DFT results

r2SCAN gives Y2MgRh3 in P-3m1 a single-crystal elastic constant C11 of 180 GPa, a single-crystal elastic constant C12 of 86.9 GPa, a single-crystal elastic constant C13 of 86.1 GPa, a single-crystal elastic constant C33 of 179 GPa, a single-crystal elastic constant C44 of 48.9 GPa and a single-crystal elastic constant C14 of -2.7 GPa.
r2SCAN+rVV10 and r2SCAN gives trigonal HgGeSe in P3m1 a single-crystal elastic constant C11 of 54.4 GPa, a single-crystal elastic constant C12 of 16.2 GPa, a single-crystal elastic constant C13 of 16.9 GPa, a single-crystal elastic constant C33 of 20.9 GPa, a single-crystal elastic constant C44 of 2.2 GPa and a single-crystal elastic constant C14 of -3.5 GPa.